Cs-Na compound CsNa2 in No. 194 by MACE-MPA-0 (machine-learned potential) → unit cell volume (Z = 4) 691.5 Å³
platinum aluminum gallium germanide Pt4AlGa3Ge4 in No. 215 by PBEsol → unit cell volume 210.2 Å³, number of atoms in the cell 12
GaGeSe in P63mc by r2SCAN+rVV10 → volume of the unit cell 288.6 Å³, number of formula units Z 4, volume per atom 24.05 Å³
Pb2HfTiO6 in P4/mmm by PBEsol → cell volume 130.0 Å³, number of atoms in the cell 10
titanium tin oxide TiSn3O8 in No. 3 by PET-OMat-S (machine-learned potential) → conventional cell volume 142.9 Å³, number of formula units Z 1
BaEu4Sc in P4/mmm by r2SCAN → volume of the conventional unit cell 259.2 Å³, number of atoms in the cell 6
calcium lanthanum tantalum oxide Ca2LaTaO6 in No. 148 by r2SCAN → unit-cell volume (hexagonal axes) 435.1 Å³, number of formula units Z 3
Ta-Pt-Zn compound TaPt3Zn2 in No. 123 by PET-OMat-S (machine-learned potential) → unit cell volume 91.57 Å³, number of atoms in the cell 6
tungsten telluride WTe2 in No. 160 by optB88-vdW → unit cell volume (hexagonal axes, 9 atoms) 246.6 Å³
TaPt in P4/mmm by r2SCAN+rVV10 → unit-cell volume (2 atoms) 31.94 Å³
lithium zirconium nickel hydride LiZrNi2H6 in No. 123 by PBEsol → unit-cell volume 72.60 Å³, number of atoms in the cell 10
GeSnO4 in No. 11 by MACE-MPA-0+D3(BJ) (machine-learned potential) (remark: doubtful) → unit-cell volume 148.7 Å³, number of atoms in the cell 12